Calculations on substitutional Te on the Sb site (Te_Sb) in triclinic Sb2S6O21 [No. 2] (on the 2i (0.24, 0.08, 0.74) site) with HSE06 hybrid DFT (remark: further charges may be stable) yield a (+1/−1) charge transition level above the VBM of 3.19 eV and a (+1/−1) charge transition level below the CBM of 2.78 eV.
With r2SCAN+rVV10, we obtain for Sr2AgBiS4 [P2/m] a bulk modulus B of 62 GPa.
With HSE06 with spin–orbit coupling, we obtain for holes in cubic Cs2LiY(BH4)6 [No. 202] a Seebeck coefficient at 300 K and a carrier concentration of 1e+18 cm⁻³ of 672 uV/K, a Seebeck coefficient at 300 K and a carrier concentration of 1e+19 cm⁻³ of 474 uV/K, a Seebeck coefficient at 300 K and a carrier concentration of 1e+20 cm⁻³ of 280 uV/K and a Seebeck coefficient at 300 K and a carrier concentration of 1e+21 cm⁻³ of 112 uV/K.
With HSE06 hybrid DFT, we obtain for La2Bi7O14 [P1] a computed E_gap of 1.2 eV.